Computed values

antifluorite Mg2Ge was studied in r2SCAN+rVV10, where its modulus of rigidity (G) equals 50 GPa and its E equals 116 GPa. Experimentally, Mg2Ge (Fm-3m) has a shear modulus of 46.8 GPa (Voigt average from measured stiffnesses).

Within r2SCAN, the (1 1 -1) surface plane of monoclinic magnesium platinum hydride Mg6Pt5H7 (space group C2/m) is found to have a surface energy σ of 0.76 J/m².

Within r2SCAN, a-NbTiOx (Nb:Ti = 69:31) (remark: a learned potential made the glass) is found to have a static relative permittivity of 26.571.

amorphous Ge43Se57 was studied in r2SCAN+rVV10 (remark: a learned potential made the glass; this method failed its lab check; its conductivities tend to be low), where its Allen–Feldman κ at 600 K equals 0.187 W/m-K.